formula; space group; case; functional; remark; result
ScSe(100)/LaN(100); -; -; r2SCAN+rVV10; -; "shortest distance across 2.02 Å; interface dipole 1.20 eV"
Al2SeO6; No. 58; -; DFT-r2SCAN; -; "mean Bader charge (Al) 2.60 e; mean Bader charge (Se) 2.98 e; mean Bader charge (O) -1.36 e"
SrMgB2O5; P21/c; interstitial H, in the growth that favours it most; r2SCAN with HSE06 band edges; -; "formation energy with Fermi level at valence band top (charge +1) -1.55 eV; formation energy with Fermi level at valence band top (charge -1) 5.89 eV"
amorphous Zn67W20In7Ge6 oxide; -; -; r2SCAN+rVV10; a learned potential made the glass; "density 5.943 g/cm³; Young's modulus 71.3 GPa; mean coordination of the cations 4.52; mean bond length 1.950 Å; formation energy -1.81 eV/atom"